Q: What does r²SCAN give for the Ni₂Si/Si(110) interface, with Ge segregated at the interface?
A: The interfacial energy is 1.04 J/m2.

Q: What does r²SCAN shifted to the HSE06 gap give for Li₂CeP₂ (lithium cerium phosphide) (P3̄m1, trigonal)?
A: The computed absorption onset relative to the band gap is 0.40 eV, the direct absorption onset at α = 10 μm⁻¹ is 1.97 eV, the optical absorption coefficient for vertical transitions at a wavelength of 589 nm is 23 per μm and the ideal solar cell efficiency for a 0.5 μm thick absorber with direct absorption only is 19.3 %.

Task: estimate the HSE result for Sc₉O₃N₇ (Cm, monoclinic).
Answer: computed E_gap 1.8 eV

Q: What does r²SCAN+rVV10 give for Rb₃K₃Te₄S₂ (P6̄2m, hexagonal)?
A: The ⟨q_Bader⟩(Rb) is 0.78 e, the ⟨q_Bader⟩(K) is 0.82 e, the ⟨q_Bader⟩(Te) is -0.78 e and the ⟨q_Bader⟩(S) is -0.82 e.

Q: What does r²SCAN+U+rVV10 give for Tl3CoCl5 (I4/mcm)?
A: The Néel temperature is 5.0 K, the mean-field ordering temperature is 6.5 K, the Curie-Weiss temperature θ_CW is -4.4 K, the spin-wave bandwidth is 1.2 meV and the max. magnon speed is 0.65 km/s.

Task: estimate the r²SCAN+rVV10 result for YO(NO₃) (Pcca, orthorhombic).
Answer: bulk modulus under hydrostatic loading 57.9 GPa

Task: estimate the r²SCAN result for CaHfN₂ (calcium hafnium nitride) (R3̄m, rhombohedral) (nonmagnetic calculation).
Answer: volume 13 Å³ per atom

Q: What does r²SCAN give for TlBiCd₂O₆ (thallium bismuth cadmium oxide) (P2₁/c, monoclinic)?
A: The cadmium electric field gradient (V_zz) is -9.61 ×10²¹ V/m² and the asymmetry parameter η of the Cd EFG tensor is 0.29.

Task: estimate the GGA-PBEsol result for NbMo2 (P4/nmm).
Answer: C33 405.9 GPa, C44 80.09 GPa, ħω_p (directional average) 7.252 eV, bare in-plane plasma frequency ω_p,ab 7.525 eV, Drude plasma energy ħω_p along the c axis 6.671 eV and ⟨ρλ⟩ (orientational average) 7.579 10⁻¹⁶ Ω m²

Task: estimate the r²SCAN result for ordered ZnSe₀.₇₅S₀.₂₅ (P4̄3m, cubic).
Answer: formation enthalpy -0.9 eV/atom

Task: estimate the r²SCAN result for L21 ScAu₂Al.
Answer: bulk modulus K 129 GPa

Q: What does r²SCAN give for intermetallic MoPdAu (I4mm, tetragonal)?
A: The Mo–Pd nearest-neighbor distance is 2.72 Å and the shortest Au–Au distance is 2.79 Å.